Computed values

compound, symmetry, system, functional, surface ionization potential (IP) [eV]
tetragonal CuGa2AsTe2(116) surface, I-4m2, "outermost layer CuGa2AsTe2, subsurface CuGa2AsTe2, from the bulk band edges", HSE, 5.04